| Formula | Symmetry | Theory | Layer thickness between outermost atomic planes [Å] | Layer strain upon isolation from the bulk [%] | d_interlayer (bulk) [Å] | Shortest distance between atoms in adjacent layers [Å] |
|---|---|---|---|---|---|---|
| Ag₃Rb₂Cl₈ | P4/mmm | r2SCAN+rVV10 | 10.27 | 0.2 | 13.66 | 3.26 |